With DFT (r2SCAN), we obtain for H6K2N3Na (#84) a modulus of rigidity (G) of 9.6 GPa, an E of 24.5 GPa, a Poisson's ratio ν of 0.27, a mass density of 1.65 g/cm^3, a modulus of hydrostatic compression of 17.9 GPa and an elastic anisotropy index Aᵁ of 0.09.

With DFT (r2SCAN), we obtain for Ir2Si2Sr (#70) a modulus of rigidity (G) of 60.0 GPa, an E of 156 GPa, a Poisson's ratio ν of 0.30, a mass density of 9.10 g/cm^3, a modulus of hydrostatic compression of 126 GPa and an elastic anisotropy index Aᵁ of 0.59.

With DFT (r2SCAN), we obtain for Sc4AsSe3 (Pm-3m) a modulus of rigidity (G) of 53 GPa and an E of 134 GPa.

With DFT (r2SCAN), we obtain for barium iridium trioxide (#62) a modulus of rigidity (G) of 29 GPa and an E of 79 GPa.

With DFT-PBEsol, we obtain for FePtSi2 (Pmc21) a modulus of rigidity (G) of 110 GPa and an E of 280 GPa.

With DFT (r2SCAN), we obtain for Ca4Ga3Pd (#25) a modulus of rigidity (G) of 20.7 GPa, an E of 53.2 GPa, a Poisson's ratio ν of 0.28, a mass density of 3.86 g/cm^3, a modulus of hydrostatic compression of 39.7 GPa and an elastic anisotropy index Aᵁ of 1.4.

With DFT (r2SCAN), we obtain for Cl6Cs2Ta (#225) a modulus of rigidity (G) of 5 GPa and an E of 13 GPa.

Calculations on Y5Ge2Sb2 (Cmce) with DFT (r2SCAN) yield a modulus of rigidity (G) of 38 GPa and an E of 96 GPa.